DFT results

[r2SCAN+rVV10] Al₃AgCa₃Ge₂ (space group No. 189): unit cell volume (Z = 1) = 207.6 Å³
[r²SCAN] Ga₃ZnPt₄Ca₂ (space group No. 115): conventional cell volume (Z = 1) = 184.6 Å³
[GGA-PBEsol] Cd₂OSe (space group No. 166): volume of the unit cell (hexagonal axes, Z = 3) = 208.9 Å³
[GGA-PBEsol] Ni₃CuRhTa (space group No. 160): conventional cell volume (hexagonal axes, 18 atoms) = 215.2 Å³
[LDA] FePb₂I₆ (space group No. 225): volume of the unit cell (Z = 4) = 1094 Å³
[MACE-MPA-0 (machine-learned potential)] Sr6Ga2O (space group Fm-3m): cell volume V = 1147 Å³, number of atoms in the cell = 36, volume per atom = 31.87 Å³
[r²SCAN] Na4MgSi2Se6 (space group C2): volume of the unit cell (26 atoms) = 612.6 Å³
[PET-OMat-S (machine-learned potential)] AlSn₃Ca₂ (space group No. 1): volume of the conventional unit cell (Z = 1) = 163.2 Å³, volume per atom = 27.20 Å³
[GGA-PBEsol] SnZnMg₄ (space group No. 123): volume of the unit cell = 142.5 Å³, number of atoms in the cell = 6
[PET-OMAD-S+D3(BJ) (machine-learned potential)] Cu3AuI4 (space group P-43m): cell volume V = 214.3 Å³, number of formula units Z = 1
[GGA-PBEsol] Si3Ge2Sn (space group I-4m2): unit cell volume = 275.6 Å³, number of atoms in the cell = 12
[GGA-PBEsol] Mo₂WTa (space group No. 44): unit cell volume (Z = 2) = 127.3 Å³, volume per atom = 15.91 Å³
[GGA-PBEsol] SnCs₂BrCl₃I₂ (space group No. 38): conventional cell volume (Z = 4) = 1318 Å³
[r²SCAN] RhPt2Sn4 (space group R-3m): conventional cell volume (hexagonal axes, Z = 3) = 438.9 Å³, volume per atom = 20.90 Å³
[PET-OMat-S (machine-learned potential)] ZnTlPt₂ (space group No. 123): unit cell volume (Z = 1) = 68.96 Å³
[LDA] TiZr₅N₆ (space group No. 164): conventional cell volume = 134.9 Å³, number of formula units Z = 1
[r²SCAN] Pt₄Rh₂W (space group No. 12): volume of the unit cell = 207.5 Å³, number of formula units Z = 2, volume per atom = 14.82 Å³
[GGA-PBE] CsH₃IF₃ (space group No. 146): unit cell volume (hexagonal axes, 24 atoms) = 629.8 Å³
[r²SCAN] BaBe2Si2O7 (space group Pmn21): unit cell volume (Z = 2) = 267.8 Å³, volume per atom = 11.16 Å³
[GGA-PBEsol] Mn2Se3 (space group R-3c): unit cell volume (hexagonal axes, Z = 6) = 528.3 Å³, volume per atom = 17.61 Å³
[r²SCAN] GaCsOBr₂ (space group No. 57): volume of the conventional unit cell = 591.0 Å³, number of atoms in the cell = 20
[GGA-PBEsol] MoTiC (space group No. 31): unit cell volume = 73.42 Å³, number of formula units Z = 2
[GGA-PBEsol] MgCaTe₂O₈ (space group No. 164): cell volume (Z = 1) = 184.4 Å³, volume per atom = 15.37 Å³
[r²SCAN] Al₂SrB₂O₇ (space group No. 155): unit cell volume (hexagonal axes) = 503.0 Å³, number of formula units Z = 3